First-principles data

Formula & Space group & Functional & Remark & Total spin moment [μB per formula unit] \\
\hline
Fe$_7$Pt$_2$Co$_5$ & P4/mmm, no. 123 & DFT-PBEsol & another spin order may be lower & 28.28 \\
InSiPS$_2$ & P6$_3$/mmc, no. 194 & r2SCAN+rVV10 & - & 0.00 \\
BaCu$_3$ & Pmmn, no. 59 & DFT (r2SCAN) & - & 0.00 \\
Li$_2$MnNb$_2$O$_7$ & I4/mmm, no. 139 & DFT (r2SCAN) & - & 0.00 \\
BeP2 & I41/amd & r2SCAN+rVV10 & - & 0.00 \\
PtSiO$_4$ & I4$_1$/a, no. 88 & DFT (r2SCAN) & - & 0.00 \\
TaV$_3$O$_{10}$ & Pc, no. 7 & r2SCAN+U & - & 0.00 \\
RbBaInI$_4$ & Cc, no. 9 & r2SCAN+rVV10 & - & 0.00 \\